Calculated properties

Q: What does r2SCAN give for antiperovskite MgCo3C [Pm-3m, No. 221]?
A: The shear modulus μ is 107 GPa, the tensile modulus is 269 GPa, the Poisson's ratio σ is 0.25, the density is 6.62 g/cm³, the bulk modulus under hydrostatic loading is 183 GPa and the AU is 0.25.

Task: estimate the r2SCAN result for Al2NP [P3m1, No. 156] (+1.6% biaxial strain in the (11-20) plane, other dimensions held) (remark: without LO-TO splitting).
Answer: highest optical phonon frequency at Γ 636 cm⁻¹

Task: estimate the r²SCAN+rVV10 result for Cs2HgGeS4 [C2, No. 5].
Answer: calculated min. direct gap (incl. SOC) 2.56 eV

Task: estimate the HSE06 result for KCe(SO4)2·H2O [P21/c, No. 14].
Answer: largest sphere-integrated Ce moment magnitude 0.95 μB

Q: What does r2SCAN give for Ni 2p in Ni2SnP [Pnma, No. 62] (reference: NiAl, in space group 221)?
A: The binding energy with respect to EF is 852.96 eV, the core-electron binding energy shift (ΔCEBE) is 0.16 eV, the ΔBE (initial-state contribution) is 0.23 eV and the relaxation contribution to the binding energy shift is -0.06 eV.

Q: What does r²SCAN+rVV10 shifted to the HSE06 gap give for C6H14N2O10 [P-1, No. 2]?
A: The static refractive index n(0) is 1.61, the ε∞ is 2.60, the refractive index at 589 nm is 1.63, the Δn(λ → ∞) is 0.169, the optical birefringence at 589 nm is 0.186 and the Abbe number (νd) is 45.

Task: estimate the HSE06 result for Na2BaOTe [P4/mmm, No. 123].
Answer: calculated Eg 2.51 eV

Task: estimate the r2SCAN result for InIrSe3 [C2/m, No. 12].
Answer: highest lattice vibrational frequency 253 cm⁻¹, highest zone-center longitudinal optical phonon frequency 253 cm⁻¹, phonon band center 155 cm⁻¹, equivalent Debye temperature for the first phonon frequency moment 298 K, largest phonon band gap 0 cm⁻¹ and zero-point energy (ZPE) 28.8 meV atom⁻¹

Q: What does r²SCAN+U give for orthorhombic FeGaO3?
A: The average Bader volume per Fe atom is 7.8 Å³, the average Bader volume per Ga atom is 7.7 Å³ and the average Bader volume per O atom is 12.3 Å³.

Q: What does PET-OMAD-S+D3(BJ) (machine-learned potential) give for CdSbCl [P21/m, No. 11] (remark: doubtful: this method may have relaxed the cell to another structure than the given one)?
A: The shear modulus (VRH average) is 14.63 GPa and the Young's modulus (Voigt–Reuss–Hill average) is 38.34 GPa.

Q: What does r2SCAN give for Ge28Sb5Te24Se43 glass (at.%) (remark: a learned potential made the glass)?
A: The static dielectric constant is 14.411.

Task: estimate the r²SCAN+rVV10 result for Pd2TiTe3 [P21/m, No. 11].
Answer: shear modulus μ 15.1 GPa, tensile modulus 39.6 GPa, Poisson's ratio σ 0.31, density 7.30 g/cm³, bulk modulus under hydrostatic loading 32.9 GPa and AU 1.9